Simulation summary

crystal & space group & system & method & remark & result & experimental value \\
\hline
trigonal ZrHf₂SeTe₅ & #156 & - & HSE12s & - & density of states within about 0.2 eV of the Fermi level 0.120 states/eV per atom & - \\
orthorhombic GaCu₆Sb & #25 & - & r2SCAN meta-GGA & - & density of states within about 0.2 eV of the Fermi level 0.259 states/eV per atom & - \\
epsilon-tantalum nitride & #189 & - & GGA-PBEsol & - & density of states within about 0.2 eV of the Fermi level 0.098 states/eV per atom; Drude plasma energy (mean over directions) 3.266 eV; Drude plasma energy (in the basal plane) 3.262 eV; Drude plasma energy (along c) 3.273 eV; resistivity times mean free path, ρλ (mean over directions) 34.37 10⁻¹⁶ Ω m²; resistivity times mean free path, ρλ (in the basal plane) 33.38 10⁻¹⁶ Ω m² & - \\
trigonal AlGa₂CuO₅ & #156 & - & r2SCAN+rVV10 & - & density of states within about 0.2 eV of the Fermi level 0.333 states/eV per atom & - \\
tetragonal ZrSc₂Al & #123 & using the MgSc₂Zr cell parameters & r2SCAN meta-GGA & - & density of states within about 0.2 eV of the Fermi level 0.929 states/eV per atom; mean Fermi velocity 2.565 10⁵ m/s; Drude plasma energy (mean over directions) 3.213 eV; Drude plasma energy (in the basal plane) 3.509 eV; Drude plasma energy (along c) 2.518 eV; resistivity times mean free path, ρλ (mean over directions) 16.77 10⁻¹⁶ Ω m² & - \\
Ti5Nb4Al & P4/mmm & - & DFT-LDA & - & density of states within about 0.2 eV of the Fermi level 1.686 states/eV per atom & - \\
L10 NiFe & P4/mmm & +1.2% shear strain between [001] and [100] & HISS & doubtful: it relaxed to a cell whose proportions differ from the given one's by over 8% & density of states within about 0.2 eV of the Fermi level 0.172 states/eV per atom; spin polarisation near the Fermi level 16.36 %; largest spin moment on one atom 3.329 μB; energy relative to the unstrained cell -70.13 meV/atom; shear stress -3.129 GPa & unstrained Fe0.5Ni0.5 (alloy, Fm-3m): ordered moment 2.54 μB (single crystal, for Fe, 300 K, disordered, neutron scattering) \\
orthorhombic Ni₂Co₃RuTa₂ & #65 & - & vdW-DF-cx & - & density of states within about 0.2 eV of the Fermi level 0.776 states/eV per atom; spin polarisation near the Fermi level -25.06 %; largest spin moment on one atom 0.657 μB & - \\
Mn5Au & P-62m & - & HSE06 hybrid DFT & - & density of states within about 0.2 eV of the Fermi level 0.634 states/eV per atom; spin polarisation near the Fermi level -58.36 %; largest spin moment on one atom 4.431 μB & - \\
MnAu4In3 & I4/mmm & - & WC & - & density of states within about 0.2 eV of the Fermi level 0.363 states/eV per atom; spin polarisation near the Fermi level -24.80 %; largest spin moment on one atom 3.926 μB & - \\
Zr3O & R-3c & +2.25% uniaxial strain along [11-20], other dimensions held & GGA-PBEsol & - & density of states within about 0.2 eV of the Fermi level 0.459 states/eV per atom; energy relative to the unstrained cell 5.775 meV/atom; uniaxial stress, positive in tension 4.602 GPa & - \\
NiAs-type NbS & P63/mmc & - & LDA (VWN) & - & density of states within about 0.2 eV of the Fermi level 0.686 states/eV per atom; mean Fermi velocity 5.065 10⁵ m/s & - \\
orthorhombic Au₃Ta & #59 & - & AM05 & - & density of states within about 0.2 eV of the Fermi level 0.321 states/eV per atom & - \\
trigonal HfZrS₃Te & #156 & +1% isotropic strain within the (0001) plane & rVV10 & - & density of states within about 0.2 eV of the Fermi level 0.243 states/eV per atom; energy relative to the unstrained cell 1.498 meV/atom; mean in-plane stress, positive in tension 1.095 GPa & - \\
cubic Laves phase uranium dialuminide & - & +3% [001] uniaxial strain & HSE06 hybrid DFT & - & density of states within about 0.2 eV of the Fermi level 0.325 states/eV per atom; spin polarisation near the Fermi level -18.20 %; largest spin moment on one atom 2.538 μB & - \\
MoW6Al & P4/mmm & - & GGA-PBEsol & - & density of states within about 0.2 eV of the Fermi level 0.592 states/eV per atom & - \\